First-principles data

1. Rb2P3 [Fmmm]: r2SCAN+rVV10 ρ_calc 2.81 g/cm³, ΔE vs. competing phases -46 meV per atom, cohesive energy (E_coh) 3.03 eV per atom
2. ilmenite magnesium metastannate: DFT (PBE) ρ_calc 5.441 g/cm³, mean distance to the closest neighbouring atom 2.059 Å, lattice parameter a 5.320 Å, cell parameter along the c axis 14.27 Å, mean bond length between the Sn site and its 3 nearest neighbours 2.054 Å; vs experimental value: a = 5.25, c = 14.09 Å (ilmenite, X-ray diffraction)
3. PbBeF4 (lead fluoroberyllate) [I-42m, #121]: r2SCAN+rVV10 ρ_calc 5.91 g/cm³, ΔE vs. competing phases 27 meV per atom, cohesive energy (E_coh) 4.82 eV per atom
4. Y3BiO6 [Ia-3, #206]: DFT (r2SCAN) ρ_calc 6.14 g/cm³, ΔE vs. competing phases 40 meV per atom, cohesive energy (E_coh) 6.36 eV per atom
5. MgCoSi [Imma]: DFT (r2SCAN) ρ_calc 4.64 g/cm³, ΔE vs. competing phases 69 meV per atom, cohesive energy (E_coh) 3.95 eV per atom, electronic density of states at the Fermi level N(EF) 0.38 per eV per atom
6. LiTi2Cl6 [Fdd2, #43]: DFT (PBE) ρ_calc 2.65 g/cm³, ΔE vs. competing phases 53 meV per atom, cohesive energy (E_coh) 3.93 eV per atom
7. Ce4AuN4Br3 [Amm2, #38]: DFT (r2SCAN) ρ_calc 7.21 g/cm³, cohesive energy (E_coh) 5.27 eV per atom
8. Pb2MnTeO6 [Fm-3m, #225]: DFT (r2SCAN) ρ_calc 8.72 g/cm³, cohesive energy (E_coh) 4.21 eV per atom; vs experimental value: density 8.643 g/cm³ (cubic, single crystal, X-ray density)
9. CaCrS4 [I4_1/amd, #141]: DFT (PBEsol) ρ_calc 2.576 g/cm³, mean distance to the closest neighbouring atom 2.193 Å, lattice parameter a 8.976 Å, cell parameter along the c axis 7.050 Å, mean distance between the S site and its first-shell neighbors 2.059 Å
10. ZrO2 (zirconium dioxide) [Cmcm, #63]: DFT (PBE) ρ_calc 2.66 g/cm³, ΔE vs. competing phases 202 meV per atom, cohesive energy (E_coh) 7.37 eV per atom; vs experimental value: ZrO2 (phase not stated): density 5.8 g/cm³ (ceramic, 298 K), cohesive energy 7.7 eV per atom (heat of atomization, solid oxide)
11. RbPdTlP2 [Cmcm]: DFT (r2SCAN) ρ_calc 5.69 g/cm³, ΔE vs. competing phases 65 meV per atom, cohesive energy (E_coh) 3.14 eV per atom
12. CsAgTe2 [I4/mmm]: r2SCAN+rVV10 ρ_calc 5.85 g/cm³, ΔE vs. competing phases 28 meV per atom, cohesive energy (E_coh) 2.84 eV per atom, electronic density of states at the Fermi level N(EF) 0.45 per eV per atom
13. YCrO4 [I41/amd]: r2SCAN+U ρ_calc 4.31 g/cm³, ΔE vs. competing phases -15 meV per atom
14. Ba5H2O2I4 [Cmcm, #63]: r2SCAN+rVV10 ρ_calc 5.11 g/cm³, ΔE vs. competing phases -22 meV per atom, cohesive energy (E_coh) 4.21 eV per atom
15. Th2Se5 [Pbcn]: DFT (r2SCAN) ρ_calc 8.25 g/cm³, ΔE vs. competing phases -5 meV per atom, cohesive energy (E_coh) 5.28 eV per atom; vs experimental value: Th2Se5 (tetragonal, P42/nmc): density 8.21 g/cm³ (directly measured, not X-ray)
16. V4Se5S4I4 [P4/nmm, #129]: r2SCAN+D4 ρ_calc 4.07 g/cm³
17. IrSb2 [P2_1/c, #14]: DFT (r2SCAN) ρ_calc 10.78 g/cm³, ΔE vs. competing phases -76 meV per atom, cohesive energy (E_coh) 4.51 eV per atom; vs experimental value: density 10.98 g/cm³ (300 K)
18. La2MgBe2O6 [R-3m, #166]: r2SCAN+rVV10 ρ_calc 5.57 g/cm³, ΔE vs. competing phases 149 meV per atom, cohesive energy (E_coh) 6.39 eV per atom
19. ThOTe (thorium oxytelluride) [P4/nmm, #129]: r2SCAN+rVV10 ρ_calc 9.58 g/cm³, ΔE vs. competing phases -97 meV per atom, cohesive energy (E_coh) 6.84 eV per atom; vs experimental value: density 9.72 g/cm³ (PbFCl type, X-ray density, X-ray diffraction)
20. RbPt4Sb2 [Cmmm]: r2SCAN+rVV10 ρ_calc 11.34 g/cm³, ΔE vs. competing phases 15 meV per atom, cohesive energy (E_coh) 4.78 eV per atom, electronic density of states at the Fermi level N(EF) 0.39 per eV per atom
21. K2(N3)Br [P4/mbm]: DFT (r2SCAN) ρ_calc 2.58 g/cm³, ΔE vs. competing phases 13 meV per atom, cohesive energy (E_coh) 3.68 eV per atom
22. PaB12 [Fm-3m, #225]: DFT (PBE) ρ_calc 5.68 g/cm³, ΔE vs. competing phases -60 meV per atom, cohesive energy (E_coh) 6.61 eV per atom, electronic density of states at the Fermi level N(EF) 0.30 per eV per atom
23. NaHfON [P2_1/m, #11]: DFT (r2SCAN) ρ_calc 7.63 g/cm³, cohesive energy (E_coh) 5.98 eV per atom
24. CuIr [P4/mmm]: DFT (r2SCAN) ρ_calc 16.20 g/cm³, mean distance to the closest neighbouring atom 2.639 Å, average nearest-neighbor distance around Ir (CN = 12) 2.646 Å, average nearest-neighbor distance around Cu (CN = 12) 2.646 Å